Computed values

LaZnBO4 (I-4) by r2SCAN → magnetic moment 0.00 μB/formula unit
MnSiGe (Fmm2) by HSE06 (remark: another spin order may be lower) → net moment per formula unit 1.80 μB